First-principles data

compound  space group  functional  result  measured
rhombohedral CoMn3V2Si2  R3m, rhombohedral  PBEsol+DMFT  coefficient of the T-linear term in the electronic heat capacity 3.648 mJ/(mol K²)  -
orthorhombic Pt3CdO6  Cmmm, orthorhombic  PBEsol  frequency of the lowest Γ-point optical mode (negative values denote imaginary frequencies) 105.1 cm⁻¹; direction-averaged CLTE at 300 K 5.093 ppm/K; Gruneisen gamma at 300 K 1.266; C_P(T = 300 K) 185.4 J/(mol K); entropy at 298.15 K 188.0 J/(mol K)  -
Sc3Ta2NbC6  C2/m  PBEsol+DMFT  coefficient of the T-linear term in the electronic heat capacity 4.24 mJ/(mol K²)  -
monoclinic H3PO4  P21/c, monoclinic  r²SCAN+rVV10  vibrational entropy at 50 K 11.2 J/(mol K); vibrational entropy at 100 K 32.0 J/(mol K); vibrational entropy at 200 K 69.6 J/(mol K); vibrational entropy at 298 K 101.6 J/(mol K); vibrational entropy at 600 K 184.0 J/(mol K); vibrational entropy at 1000 K 263.2 J/(mol K)  standard entropy 110 J/(mol K) (monoclinic)
hexagonal Sn2Al3RuZr3  P-62m, hexagonal  PBEsol+DMFT  coefficient of the T-linear term in the electronic heat capacity 12.420 mJ/(mol K²)  -
cubic Pt3Nb  Pm-3m, cubic  PBEsol  frequency of the lowest Γ-point optical mode (negative values denote imaginary frequencies) 107.3 cm⁻¹; direction-averaged CLTE at 300 K 8.669 ppm/K; Gruneisen gamma at 300 K 2.720; C_P(T = 300 K) 101.76 J/(mol K); entropy at 298.15 K 159.32 J/(mol K)  -
tetragonal Ru5Zr2MgB2  P4/mbm, tetragonal  r2SCAN  formation energy relative to the convex hull 17 meV atom⁻¹; E_coh 6.22 eV per atom; total DOS at the Fermi energy 0.76 per eV per atom; γ_band 17.9 mJ/(mol K²); density 8.95 g cm⁻³  -
MnPS3  C2/m  r²SCAN+rVV10  heat capacity at constant volume (50 K) 24.0 J/(mol K); heat capacity at constant volume (100 K) 58.5 J/(mol K); heat capacity at constant volume (200 K) 92.5 J/(mol K); heat capacity at constant volume (298 K) 106.5 J/(mol K); heat capacity at constant volume (600 K) 119.5 J/(mol K); heat capacity at constant volume (1000 K) 122.5 J/(mol K)  -